Calculated properties

Crystal; Symmetry; Method; Remark; Total spin moment [μB per formula unit]
BaTiMnP₂O; Pmmm, No. 47; r²SCAN; another spin order may be lower; 3.46
Bi₄Ti₃O₁₂; Cc, No. 9; HSE; -; 0.00